First-principles data

Within r2SCAN+rVV10, C14H8N4S6 [P-1] is found to have an electrons per atom (filled shells, C 2p) of 2.5, a band centre from the valence band top (filled shells, C 2p) of -6.35 eV, an electrons per atom (filled shells, H 1s) of 0.6, a band centre from the valence band top (filled shells, H 1s) of -6.47 eV, an electrons per atom (filled shells, N 2p) of 3.5 and a band centre from the valence band top (filled shells, N 2p) of -4.69 eV. Rb3KTl2H6 [P-3m1] was studied in DFT-r2SCAN, where its formation energy equals -0.2 eV/atom. CeSn3 [Pm-3m] was studied in DFT-r2SCAN, where its density equals 7.75 g/cm³, its energy above competing phases equals -7 meV/atom, its cohesive energy equals 3.97 eV/atom and its states at Fermi level equals 0.76 per eV per atom. Within DFT-r2SCAN, LaPoF [P6_3/mmc] is found to have a volume of 25 Å³/atom.